Calculated properties

trigonal intermetallic Fe2Ga3 (#164); PBEsol+DMFT; Sommerfeld constant 50.40 mJ/(mol K²)
monoclinic VSeS (#6), lattice fixed to that of TaSeS; PBEsol+DMFT; Sommerfeld constant 16.614 mJ/(mol K²)
tetragonal intermetallic Y3Ru2In (#123), -2% isotropic strain within the (110) plane; PBEsol+DMFT; Sommerfeld constant 7.608 mJ/(mol K²)
monoclinic PtNb2S4Se2 (#12), isolated sheet, 1-layer; PBEsol+DMFT; Sommerfeld constant 3.753 mJ/(mol K²)
rhombohedral lanthanum cobalt germanide La2Co2Ge (#166); PBEsol+DMFT; Sommerfeld constant 12.045 mJ/(mol K²)
(010) monoclinic copper mercury oxide CuHgO2 surface (#12), t_film = 4.5 Å; PBEsol+DMFT; Sommerfeld constant 14.972 mJ/(mol K²)
NbV2Ga2 (C2/m), (001) surface, 14.5 Å film; PBEsol+DMFT; Sommerfeld constant 16.615 mJ/(mol K²)
cubic nickel tin nitride Ni3SnN (#221), -3% isotropic strain within the (111) plane; PBEsol+DMFT; Sommerfeld constant 8.625 mJ/(mol K²)
triclinic intermetallic Ta8ZrNb (#2); PBEsol+DMFT; Sommerfeld constant 37.94 mJ/(mol K²)
orthorhombic intermetallic Ti3Ru (#71), -2% isotropic strain within the (001) plane; PBEsol+DMFT; Sommerfeld constant 12.904 mJ/(mol K²)
tetragonal Zr2MnIr2CoAl2 (#115); PBEsol+DMFT; Sommerfeld constant 13.624 mJ/(mol K²)
monoclinic intermetallic Pt6Ni5Al (#12); PBEsol+DMFT; Sommerfeld constant 76.80 mJ/(mol K²)